Simulation summary

trigonal GaAl5N6 (space group P3m1, no. 156) / M06-2X / calculated electronic band gap 7.0 eV
film of BaTe(100) on cubic ZrO2(110) / r2SCAN+rVV10 / work of interfacial separation 0.626 J/m2 / shortest nearest-neighbor distance across the interface 2.59 Å / interfacial dipole shift 0.545 eV